Simulation summary

formula & symmetry & theory & remark & result \\
\hline
infinite-layer LaNiO2 & - & r²SCAN & - & total spin moment 0.00 μB/formula unit \\
hafnium iron germanide (HfFeGe) & No. 139 & r²SCAN & - & total spin moment 2.57 μB/formula unit \\
calcium carbide (Ca2C3) & No. 12 & r2SCAN+rVV10 & - & net magnetic moment 0.00 μB/formula unit \\
copper scandium sulfide (Cu5ScS4) & No. 12 & r²SCAN & - & magnetic moment 0.00 μB/formula unit \\
barium ruthenium oxide (Ba4Ru3O10) & No. 64 & r²SCAN & - & total spin moment 0.00 μB per formula unit \\
calcium silver titanium nitride (Ca4AgTiN2) & No. 38 & SOGGA & another spin order may be lower & net magnetic moment 3.04 μB per formula unit \\
V-Ni-Ga compound V2NiGa & No. 71 & r²SCAN & - & net moment per formula unit 0.00 μB \\
calcium nickel copper silicide (CaNiCuSi2) & No. 119 & r²SCAN & - & net magnetic moment 0.00 μB per formula unit \\